Within PBEsol, the Pt-Cu-Al compound Pt2CuAl (space group P4/mmm) is found to have a unit cell volume of 54.44 Å³ and a number of formula units Z of 1.
LiLa2CrO6 (space group P-1) was studied in r2SCAN+U, where its unit cell volume equals 277.8 Å³ and its number of formula units Z equals 2.
In2GaAlSiTe4 (space group P1) was studied in r2SCAN+rVV10, where its unit cell volume equals 281.1 Å³ and its number of atoms in the cell equals 9.
NiAsO3 (space group P1) was studied in HSE06, where its unit cell volume (Z = 2) equals 120.5 Å³.
Within r2SCAN+rVV10, the barium gold antimonide Ba3Au4Sb4 (space group C2/m) is found to have a unit cell volume (22 atoms) of 636.0 Å³.
LaLuTa2O8 (space group C2) was studied in PBEsol, where its unit cell volume equals 302.6 Å³ and its number of formula units Z equals 2.
the Ti-Ta-Ru-Cu compound Ti3Ta3Ru4Cu2 (space group P-3m1) was studied in PBE, where its unit cell volume equals 182.4 Å³ and its number of atoms in the cell equals 12.
LiCAF (space group P-31c) was studied in PBEsol, where its unit cell volume (Z = 2) equals 208.8 Å³.
the manganese titanium sulfide Mn3TiS6 (space group R3) was studied in r2SCAN, where its unit cell volume (hexagonal axes, 30 atoms) equals 549.9 Å³.
ordered BaMg1.5Zn0.5 (space group R-3m) was studied in HSEsol, where its unit cell volume (hexagonal axes, 18 atoms) equals 559.8 Å³.
CB4Cl6O (space group R3m) was studied in PET-OMat-S+D3(BJ) (machine-learned potential), where its unit cell volume (hexagonal axes) equals 789.8 Å³ and its number of formula units Z equals 3.
Ge2TiTe4 (space group C2/m) was studied in PBEsol, where its unit cell volume equals 375.0 Å³ and its number of formula units Z equals 2.
the magnesium hafnium titanium nitride Mg3Hf2TiN6 (space group C2/m) was studied in r2SCAN, where its unit cell volume equals 258.2 Å³ and its number of atoms in the cell equals 24.
TiV3C2P2 (space group P3m1) was studied in MACE-MPA-0 (machine-learned potential), where its unit cell volume (8 atoms) equals 90.30 Å³ and its volume per atom equals 11.29 Å³.
Y6Ge2Te3Se (space group C2) was studied in HSE06, where its unit cell volume equals 649.9 Å³ and its number of formula units Z equals 2.
Within r2SCAN, the La-Ni-Cd compound LaNi4Cd (space group F-43m) is found to have a unit cell volume of 361.7 Å³ and a number of atoms in the cell of 24.